Cu2Ta4O11 [P21/m] by r2SCAN+U => unit cell volume 419.6 Å³, number of atoms in the cell 34
cubic Rb2SnI6 by r²SCAN => volume of the conventional unit cell 1603 Å³, number of atoms in the cell 36
Sr3Sb2O4Te2 [R-3m] by MACE-MPA-0+D3(BJ) (machine-learned potential) => unit cell volume (hexagonal axes) 692.8 Å³, number of formula units Z 3
SrNiGe2 [R-3m] by PBEsol => unit cell volume (hexagonal axes, Z = 3) 236.7 Å³
ZrVN2 [P3m1] by PET-OMat-S (machine-learned potential) => conventional cell volume (Z = 3) 126.1 Å³, volume per atom 10.51 Å³
Li2ScAlO4 [P-3m1] by rigid-ion Morse (force field) => conventional cell volume (8 atoms) 91.70 Å³, volume per atom 11.46 Å³
antiferrodistortive SrTiO3 by MACE-MPA-0 (machine-learned potential) => cell volume 245.0 Å³, number of atoms in the cell 20
TiCuAl [Immm] by r²SCAN => cell volume V (12 atoms) 174.5 Å³
GaIn3As2BiSb [Cm] by PBEsol0 => unit cell volume (16 atoms) 476.4 Å³, volume per atom 29.78 Å³
KCuC2 [P42/mmc] by PET-OMat-S (machine-learned potential) => conventional cell volume 187.2 Å³, number of formula units Z 2
In2AlGa5As8 [Cm] by PBEsol => volume of the conventional unit cell 775.4 Å³, number of formula units Z 2
MoNiAg2Al6 [Amm2] by r²SCAN => volume of the unit cell 298.1 Å³, number of atoms in the cell 20, volume per atom 14.90 Å³